At the r²SCAN+rVV10 level, C20H32Ag2N6O6P2 in P-1, no. 2 shows an elastic constant (C44) of 8.8 GPa, an elastic constant (C55) of 6.7 GPa, an elastic constant (C66) of 8.6 GPa, an elastic constant (C14) of 2.3 GPa, an elastic constant (C15) of -3.9 GPa and an elastic constant (C16) of -0.7 GPa.

According to r2SCAN, Pd15Cu4Cd in P4/mmm, no. 123 has a magnetic moment of 0.00 μB per atom.

At the HSE06 with spin–orbit coupling level, electrons in InAlAs2 in R3m shows a highest power factor over relaxation time (with a coefficient of at least 100 microvolt per K, 300 K) of 1.1 ×10¹⁰ W/(m K² s) and a highest power factor over relaxation time (with a coefficient of at least 100 microvolt per K, 600 K) of 18 ×10¹⁰ W/(m K² s).

According to PBEsol, a (110)-oriented surface of Al2GeTe in I-42d, no. 122 (14.8 Å film) has a surface electron affinity of 4.45 eV.

According to r2SCAN, LaBiO3 in P21/m has an electron mass (along b) of 1.1 m_e, an electron mass (at 13° from [10−1]) of 1.9 m_e and an electron mass (at 21° from [101]) of 4.4 m_e.

According to r²SCAN with HSE06 band edges, K incorporated on the Ba sublattice in BaGeTeO6 in P-6c2, no. 188 has an emission width at 300 K (electron capture at charge 0) of 0.71 eV.

When unstrained ZnGeP2 (I-42d) is measured, the refractive index is 3.14 (at 2300 nm). When unstrained ZnGeP2 (chalcopyrite, I-42d) is measured, the electronic permittivity is 10.07. According to PBEsol, chalcopyrite ZnGeP2 in I-42d (+2.25% shear strain between [100] and [001]) (remark: doubtful) has a mean electronic relative permittivity of 12.31 and a long-wavelength refractive index (mean over directions) of 3.509.

According to PBEsol, CrNiF6 in R-3, no. 148 (-3% biaxial strain in the (0001) plane) has a magnetic moment of 0.00 μB per atom.